Simulation summary

formula, symmetry, system, measured, theory, remark, result
Cu1 Ir1 Sr1 Zn1, R3m, -1% [1-100] uniaxial strain, -, PET-MAD-S 1.6 (machine-learned potential), -, lowest ω_opt(Γ) (< 0 if imaginary) 64.83 cm-1
Hf2 S1 Se7 Ti2, P3m1, "neutral sulfur-on-selenium antisite defect (S_Se) (site 5 of 7), relative to the pure elements, supercell of 36 atoms", -, PET-OMAD-S (machine-learned potential), doubtful: it includes the strain energy of another functional's geometry, formation energy -0.42 eV
As1 Nb7 P7 Ta1, P2, -, -, rev-vdW-DF2, -, DOS within ~0.4 eV of E_F 0.279 states/eV per atom
Ga6 O14 Sr5, P21/c, "hydrogen interstitial (H_i), at the allowed chemical potentials that minimize its formation energy", -, r²SCAN with HSE06 band edges, -, midgap formation energy 0.61 eV
Cu1 Se7 Sn1 Y3, P63, -, "density 5.8564 g/cm³ (hexagonal, calculated from X-ray cell)", DFT-r2SCAN, -, energy above the convex hull 31 meV/atom; cohesive energy E_c 4.59 eV atom⁻¹; crystallographic density D_x 5.66 g/cm^3; heat of formation with spin-orbit effects included -1.483 eV atom⁻¹
ordered AlP0.4Sb0.6, R3m, -, -, DFT-PBEsol, -, incompressibility 63 GPa
As2 Te5, C2/m, hole carriers, -, HSE06 with spin–orbit coupling, -, thermoelectric power (TEP) at 600 K with doping of 1e+18 per cubic centimetre 13 μV K⁻¹; thermoelectric power (TEP) at 600 K with doping of 1e+19 per cubic centimetre 26 μV K⁻¹; thermoelectric power (TEP) at 600 K with doping of 1e+20 per cubic centimetre 87 μV K⁻¹; thermoelectric power (TEP) at 600 K with doping of 1e+21 per cubic centimetre 56 μV K⁻¹
Ca1 Na1 Sb1, P-62m, 121Sb Mössbauer spectrum, -, r²SCAN+rVV10, -, mean IS (vs. InSb) 1.51 mm/s
Co2 Pt9 Rh1, P4/mmm, -, -, DFT-r2SCAN, -, maximum sphere-projected spin moment 2.33 Bohr magnetons
Rb4NpPu3Te8, R-3m, -, -, r²SCAN+rVV10, -, NN Np–Te separation 3.16 angstrom; NN Pu–Te separation 3.16 angstrom; NN Rb–Te separation 3.63 angstrom
ordered Cd0.5Zn0.5Se, Pmn21, -, -, r²SCAN and r²SCAN+rVV10, signs depend on the cell's orientation, Pockels tensor component r33 (electronic part) 2.66 pm/V; Pockels tensor component r13 (electronic part) -1.12 pm/V; Pockels tensor component r23 (electronic part) -1.08 pm/V; Pockels tensor component r51 (electronic part) -1.11 pm/V; Pockels tensor component r42 (electronic part) -1.09 pm/V
copper(II) arsenate, P-1, -, -, r²SCAN shifted to the HSE06 gap, -, principal refractive index at 589 nm (48° from a) 1.85; refractive index at 589 nm at 34° to the c axis 1.93; principal refractive index at 589 nm (43° from a) 2.08
Ba3 Cr2 O9 W1, P63/mmc, temp. 300 K, -, r²SCAN+U, -, cubic anharmonic force as a percentage of the harmonic force at classical thermal displacements 16; four-phonon share of heat-carrying phonon scattering in per cent 5; percentage contribution of tunneling to thermal conductivity 5
lanthanum titanium trioxide, R-3c, -, -, r²SCAN+U, -, energy above the convex hull 11 meV/atom; crystallographic density D_x 6.23 g/cm^3
ThCl4(100) covered by hexagonal C(0001), -, -, -, r²SCAN+rVV10 with HSE06 band edges, this method failed a lab check: a barrier's change between two metals on one substrate, Schottky barrier to the conduction band 0.567 eV; Schottky barrier to the valence band 4.51 eV
Zr4CN, Imma, -, -, DFT-r2SCAN, -, enthalpy of formation -1.03 eV atom⁻¹
Cu1 Eu1 Sb1, P63/mmc, -, -, DFT-r2SCAN, -, percent change in lattice parameter a per 1% change in volume 0.19; relative change in cell parameter c (%) for a relative volume change of 1% 0.62
Zr3N4(100)/BaAu2O4(100) stack, -, -, -, r²SCAN+rVV10 with HSE06 band edges, -, valence band step from BaAu2O4 to Zr3N4 1.56 eV; conduction band step from BaAu2O4 to Zr3N4 0.51 eV
Ca3Ge2P4, P21/c, holes, -, r²SCAN with spin–orbit coupling, "The undoped crystal's own electrons and holes change the coefficient by 10 μV/K or more up to 10¹⁸ per cm³ at 900 K, and the second set's often at heavier doping and lower temperature too. Those values hang on the gap, and on giving electrons and holes the same relaxation time. r2SCAN usually makes a gap too narrow. HSE06 gives these bands a gap of 1.37 eV", thermoelectric power (TEP) at 900 K with doping of 1e+18 per cubic centimetre 498 μV K⁻¹; thermoelectric power (TEP) at 900 K with doping of 1e+19 per cubic centimetre 398 μV K⁻¹; thermoelectric power (TEP) at 900 K with doping of 1e+20 per cubic centimetre 212 μV K⁻¹; thermoelectric power (TEP) at 900 K with doping of 1e+21 per cubic centimetre 91 μV K⁻¹
Bi3 In1 Te4, I4/mmm, "(100) surface, 9.6-Å-thick slab", -, DFT-PBEsol, -, surface energy per unit area 0.24 J m⁻²
Ag2BaSnSe4(001)/BeSe(100) stack, -, -, -, r²SCAN+rVV10 with HSE06 band edges, -, valence band step from BeSe to Ag2BaSnSe4 1.61 eV; conduction band step from BeSe to Ag2BaSnSe4 -0.856 eV
Au1 Cu1 Ir1 Mg3 Y3, P-6, -, -, DFT-r2SCAN, -, width of the energy range where the principal components of Re ε differ in sign 0.00 eV; mean imaginary dielectric constant ε₂ due to interband transitions at wavelengths of 800 to 2500 nm 40
silicon diselenide, I-42d, -, SiSe2 (Ibam): density 3.65 g/cm³, r²SCAN+rVV10, -, shear modulus 18.3 GPa; E 44.9 GPa; Poisson ratio (ν) 0.23; crystallographic density D_x 4.03 g/cm^3; hydrostatic bulk modulus 26.1 GPa; universal anisotropy index A^U 3.3
beta1-potassium hexafluorouranate(IV), -, -, "K2UF6 (phase not stated): refractive index 1.484 (at 589 nm, middle principal value), refractive index 1.512 (at 589 nm, greatest principal value)", r²SCAN+U shifted to the HSE06 gap, -, refractive index for 589 nm light polarised normal to the c axis 1.54; n_c(589 nm) 1.55